Calculated properties

AgAl6 (C2/m), fixed CuAl6 cell; BEEF-vdW; DOS within ~0.2 eV of EF 0.395 states/eV per atom
Zr4PdPt3Ge4 (Pm); LDA; calculated bandgap energy 0.00 eV
Sr16Rh8Ta7SbO48 (I4/m), (110) slab; r2SCAN (remark: may be polar); surface energy σ 1.42 J m⁻²
La3Mg3IrPd2 (P-62m); r2SCAN; bulk modulus B 67 GPa
SnSi2Ge2C (Pm), superlattice, 1/1 stacking; r2SCAN; crystal density 4.786 g cm⁻³; average nearest-neighbor distance 2.165 Å; unit-cell parameter a 5.395 Å; cell parameter along the b axis 3.734 Å; c lattice constant 11.44 Å; β (conventional cell) 90.55 °
Cu5Al6 (Immm); optB88-vdW (remark: doubtful: it includes the strain energy of another functional's geometry); formation energy from the elements -0.17 eV atom⁻¹
TaPd8 (I4/mmm); SevenNet-0 (machine-learned potential); bulk modulus B 165 GPa
SrCoRhSi2 (I-4m2); r2SCAN; rigidity modulus 67.6 GPa; E 160 GPa; Poisson's ratio (μ) 0.18; crystal density 5.87 g cm⁻³; K 70.8 GPa; universal elastic anisotropy index 1.6
La4SnSi (P-1); r2SCAN; average volume per atom 32.3 Å3/atom
Cd4ZnTe5 (R3m), interstitial H; DD-RSH-CAM; ε(−/+) − Ev 1.28 eV; Ec − ε(−/+) 0.70 eV
CsCl-type CsI (Pm-3m); r2SCAN+rVV10; energy above hull (E_hull) 0.0 meV atom⁻¹; crystal binding energy relative to isolated atoms 2.92 eV atom⁻¹; crystal density 4.62 g cm⁻³; E_form (SOC) -1.789 eV atom⁻¹; vs measured: cohesive energy 2.67 eV per atom (bcc), density 4.51 g/cm³ (cubic, 298 K), formation enthalpy -337 kJ/mol (298 K)
SrTeO4 (P2/c); r2SCAN; principal component of the electric field gradient at the strontium site -7.78 ×10²¹ V/m²; EFG asymmetry parameter η at the Sr site 0.51; absolute value of eQV_zz/h at the strontium nucleus 57.3 MHz; highest nuclear quadrupole resonance frequency of strontium 9.36 MHz; principal component of the electric field gradient at the tellurium site 14.4 ×10²¹ V/m²; EFG asymmetry parameter η at the Te site 0.78
CsVP2S7 (C2); r2SCAN; absolute value of eQV_zz/h at the vanadium nucleus 9.51 MHz; highest nuclear quadrupole resonance frequency of vanadium 2.03 MHz; principal component of the electric field gradient at the phosphorus site 3.20 ×10²¹ V/m²; EFG asymmetry parameter η at the P site 0.31
EuCd(OH)2Cl2 (P3m1); r2SCAN; ħω_p (intraband, unscreened) 0.88 eV; smallest principal value of unscreened ħω_p 0.25 eV; lowest volume plasmon energy Ep 0.80 eV; energy width of the transparent range above the plasmon 0.00 eV; fraction of incident sunlight absorbed by an opaque specimen 90 %; daylight transmittance of a 10 nm film 85 %
KScCr2O8 (P-3m1); r2SCAN; energy above hull (E_hull) 0.0 meV atom⁻¹; crystal binding energy relative to isolated atoms 5.25 eV atom⁻¹; crystal density 2.71 g cm⁻³
Ba3GaSe4Cl (Pnma); r2SCAN+rVV10; average QTAIM atomic volume of Ba 27.6 Å^3; average QTAIM atomic volume of Ga 13.0 Å^3; average QTAIM atomic volume of Se 36.0 Å^3; average QTAIM atomic volume of Cl 33.6 Å^3
Be2HgZn3Te6 (P3m1); r2SCAN; average volume per atom 27.7 Å3/atom
MgCdTe2 (Pmc2_1), migration of the Mg interstitial, ion charge: 2, path: the easiest; r2SCAN+rVV10 on a learned potential's paths; migration energy barrier 0.42 eV
Cs3AuHF (P2_1/m); r2SCAN+rVV10; me* 0.61 m0
MnVO4 (C2/m); r2SCAN+U; TN 46 K; mean-field estimate of the ordering temperature 86 K; θCW 64 K; spin-wave bandwidth 21 meV; fastest spin-wave speed 2.0 km s⁻¹; slowest spin-wave velocity vsw 0.52 km s⁻¹
HfCoCu (Cmcm); r2SCAN; reflectance at a wavelength of 450 nm 61 %; reflectance at a wavelength of 550 nm 59 %; reflectance at a wavelength of 633 nm 56 %; reflectance at a wavelength of 650 nm 57 %
Ca3GaAs3 (Pnma); HSE06 with spin–orbit coupling; Seebeck coefficient S of the undoped material at 600 K -292 μV/K; Seebeck coefficient S of the undoped material at 900 K -265 μV/K
zincblende ZnS, uniaxial [110] strain of +2%; WC; strain energy 2.192 meV atom⁻¹; applied uniaxial stress (σ > 0 for tension) 1.692 GPa
Ca4AsI5 (C2/m); r2SCAN+rVV10; energy above hull (E_hull) 8 meV atom⁻¹; crystal binding energy relative to isolated atoms 3.70 eV atom⁻¹; crystal density 4.04 g cm⁻³; E_form (SOC) -1.768 eV atom⁻¹
Na2CuAs (Cmcm), uniaxial [001] strain of -1%; SevenNet-l3i5 (machine-learned potential); average volume per atom 21.2 Å3/atom
CsZnInAs2 (P4_2/mmc); a photodiode's simulation (drift-diffusion, with HSE06's gap and carriers and r2SCAN's spectrum); photodiode cut-off frequency 1.75 GHz; η × f_3dB 0.64 GHz; photodiode saturation current density 675.6 A/cm²; QE at 850 nm 36 %
V4O3F9 (P1); r2SCAN+U; energy above hull (E_hull) 1 meV atom⁻¹; crystal density 3.49 g cm⁻³
rhombohedral CrI3(0001) deposited on cubic Ge(111); r2SCAN+rVV10; W_sep 0.470 J m⁻²; minimum atom–atom distance between film and substrate 3.45 Å; interfacial dipole energy -0.172 eV
Pm-3m ThTe(110) on C2/m BiS2(110); r2SCAN+rVV10 (remark: this method failed a lab check: work of separation); W_sep 2.31 J m⁻²
Li4P3 (Pnma); HSE06; calculated bandgap energy 0.00 eV
Sr2RhPdIn4 (Amm2); r2SCAN; bandwidth of hyperbolic dispersion 0.00 eV; average interband ε₂ between 800 and 2500 nm 29
tilasite (CaMg(AsO4)F), point defect V_F, Δμ at the growth limit of lowest defect ΔHf; r2SCAN with HSE06 band edges; formation energy with the Fermi level at midgap 0.69 eV